Calculated properties

- RbVMoCl6 (P3m1): r2SCAN+U unit cell volume (9 atoms) 279.2 Å³
- Ga2CuAuTe4 (I-42m): DFT-HSE06 unit cell volume 459.5 Å³, number of atoms in the cell 16
- vacancy-ordered double perovskite Cs2HfBr6 (Fm-3m): N12 unit cell volume 1366 Å³, number of atoms in the cell 36
- AlGaIr4Ni2 (P4/mmm): DFT-HSE06 (remark: doubtful) unit cell volume 105.4 Å³, number of formula units Z 1
- SnICl (Pnma): rev-vdW-DF2 unit cell volume (Z = 12) 1197 Å³, volume per atom 33.26 Å³
- CdTe (P42/mnm): MACE-MPA-0+D3(BJ) (machine-learned potential) unit cell volume (8 atoms) 295.6 Å³
- ScGe2SbTe5 (P3m1): rev-vdW-DF2 unit cell volume (9 atoms) 262.5 Å³
- TiAl (P63/mmc): MS-B86bl unit cell volume (4 atoms) 67.32 Å³, volume per atom 16.83 Å³
- InHf2P (R3m): DFT-r2SCAN unit cell volume (hexagonal axes) 247.4 Å³, number of formula units Z 3
- In2Ca2SrGe (Cmcm): DFT-PBEsol unit cell volume (24 atoms) 706.7 Å³
- AlV5C2 (Immm): DFT-HSE06 unit cell volume 179.6 Å³, number of atoms in the cell 16
- rhombohedral CsGeCl3: vdW-DF2 unit cell volume (hexagonal axes) 508.5 Å³, number of formula units Z 3
- V5Mn6Al (Immm): DFT-r2SCAN unit cell volume 319.7 Å³, number of formula units Z 2, volume per atom 13.32 Å³
- Sn3CdO4 (Cm): rev-vdW-DF2 unit cell volume 264.3 Å³, number of formula units Z 2
- SrAg2In (F-43m): DFT-r2SCAN unit cell volume (16 atoms) 386.3 Å³, volume per atom 24.14 Å³
- Al3Ga4As7 (R3m): PET-MAD-S 1.6 (machine-learned potential) unit cell volume (hexagonal axes) 959.8 Å³, number of formula units Z 3, volume per atom 22.85 Å³